{"compound": "Ba2TiIrO6", "space_group": "Fm-3m", "method": "DFT-r2SCAN", "minimum Ti–O interatomic distance [Å]": 1.98, "minimum Ir–O interatomic distance [Å]": 2.02, "minimum Ba–O interatomic distance [Å]": 2.83}
{"compound": "KCa(CO3)F", "space_group": "P-6m2", "method": "DFT-r2SCAN", "high-frequency dielectric constant ε∞": 2.33, "ionic part of the relative permittivity": 5.08, "refractive index": 1.53, "birefringence Δn": 0.116, "R (below Eg)": 0.043, "electronic part of the polarisability (αel) [Å³ per formula unit]": 7.30}